Compound & Symmetry & Functional & Result \\
\hline
HfSnSi2O8 & Pm & MACE-MPA-0 (machine-learned potential) & unit-cell volume (Z = 1) 122.7 Å³ \\
Dy$_4$Ti$_3$SnO$_{14}$ & No. 166 & r2SCAN & unit-cell volume (hexagonal axes, Z = 3) 788.0 Å³ \\
Ga$_4$AsBi$_3$ & No. 160 & HSE06 & unit-cell volume (hexagonal axes) 712.4 Å³; number of atoms in the cell 24 \\
MgBe$_2$P$_2$ & No. 164 & PBE & unit-cell volume 71.62 Å³; number of atoms in the cell 5 \\
ScBN$_2$ & No. 160 & HSE06 & unit-cell volume (hexagonal axes, Z = 3) 119.6 Å³ \\
SmCoGe & No. 129 & PBEsol & unit-cell volume 110.6 Å³; number of atoms in the cell 6 \\
CuCdO$_2$ & No. 141 & r2SCAN+U & unit-cell volume (Z = 8) 374.7 Å³ \\
Mo2GeSi3 & Amm2 & r2SCAN & unit-cell volume 165.3 Å³; number of formula units Z 2; volume per atom 13.77 Å³ \\